1. MgTaZn in No. 129: SOGGA11 unit-cell volume 111.3 Å³, number of formula units Z 2
2. RhZn3 in P63/mmc: DFT-r2SCAN unit-cell volume 107.5 Å³, number of atoms in the cell 8, volume per atom 13.44 Å³
3. ordered Mg0.5Cd0.5Te in No. 38: PET-OMAD-S (machine-learned potential) unit-cell volume (16 atoms) 540.7 Å³, volume per atom 33.79 Å³
4. Mo3Te2Se4 in No. 8: r2SCAN+rVV10 unit-cell volume 407.5 Å³, number of formula units Z 2
5. Ni4AgAl5 in No. 123: DFT-HSE06 unit-cell volume (10 atoms) 126.6 Å³
6. Y(OH)S in P21/m: r2SCAN+rVV10 unit-cell volume (Z = 2) 122.6 Å³, volume per atom 15.32 Å³
7. ordered Cs0.8Rb0.2Br in No. 71: r2SCAN+rVV10 unit-cell volume 913.8 Å³, number of atoms in the cell 20
8. La3Pd9PtB2 in No. 164: DFT-r2SCAN unit-cell volume (Z = 1) 272.6 Å³